- Zn₃Ge₂As₄P₂H₄ (I4̄2d, No. 122): r2SCANh (remark: without LO-TO splitting) ω_max(Γ) 2270 cm-1
- Al₂Ca₂SrGe₂ (Immm, No. 71): r2SCAN meta-GGA zz component of the Sr electric-field-gradient tensor in its principal axis system -4.54 ×10²¹ V/m², η of the EFG at Sr 0.21, Sr quadrupolar coupling constant CQ (absolute value) 33.5 MHz, highest nuclear quadrupole resonance frequency of strontium 5.56 MHz, zz component of the Ca electric-field-gradient tensor in its principal axis system -0.65 ×10²¹ V/m², η of the EFG at Ca 0.18
- Ag(111)/rhombohedral MoS₂(0001) interface: r2SCAN+rVV10 with HSE06 band edges (remark: this method failed a lab check: a barrier's change between two metals on one substrate) barrier height ΦBn 0.373 eV, barrier height ΦBp 1.04 eV
- AuK₃Cs₂P₂ (P6₃/mmc, No. 194): r2SCAN+rVV10 electron band mass 0.39 mₑ
- C₁₀H₁₄B₂CdCl₄N₂O₄ (P1̄, No. 2): r2SCAN+rVV10 shifted to the HSE06 gap photon energy at which the direct absorption coefficient reaches 1 μm⁻¹ 3.94 eV, theoretical absorption threshold measured from the band-gap energy 0.36 eV, photon energy at which the direct absorption coefficient reaches 10 μm⁻¹ 4.21 eV, direct absorption coefficient at 589 nm 0.00 per μm, ideal solar conversion efficiency of a 0.5 micron thick PV cell without phonon-assisted absorption 0.2 %
- MoW₂Nb (Immm, No. 71): r2SCAN meta-GGA 11 component of the elastic stiffness tensor in Voigt notation 481 GPa, 12 component of the elastic stiffness tensor in Voigt notation 167 GPa, 13 component of the elastic stiffness tensor in Voigt notation 164 GPa, 22 component of the elastic stiffness tensor in Voigt notation 435 GPa, 23 component of the elastic stiffness tensor in Voigt notation 219 GPa, 33 component of the elastic stiffness tensor in Voigt notation 423 GPa
- Co₂RbCsCl₆ (C2/c, No. 15): r2SCAN+U+rVV10 Bader partial charge averaged over Cs sites 0.89 e, Bader partial charge averaged over Rb sites 0.87 e, Bader partial charge averaged over Co sites 1.21 e, Bader partial charge averaged over Cl sites -0.70 e
- thallium jarosite (TlFe₃S₂O₁₄H₆): r2SCAN+U root-mean-square displacement of thallium along the c axis at 298 K 0.098 angstrom, root-mean-square displacement of thallium perpendicular to the c axis at 298 K 0.131 angstrom, root-mean-square displacement of iron along the c axis at 298 K 0.095 angstrom, root-mean-square displacement of iron perpendicular to the c axis at 298 K 0.077 angstrom, root-mean-square displacement of hydrogen along the c axis at 298 K 0.183 angstrom, root-mean-square displacement of hydrogen perpendicular to the c axis at 298 K 0.147 angstrom